First-principles data

formula & symmetry & system & functional & result \\
\hline
La1 Li3 Nb4 O12 & Im-3 & Ag dopant on a Li site, substitution level 1/6 & r2SCAN+SOC & density of states N(E) averaged over approximately EF ± 0.4 eV 0.200 states/eV per atom \\
LiCaAlF6 (LiCAF) & - & - & r2SCAN+rVV10 & formation energy -3.90 eV per atom \\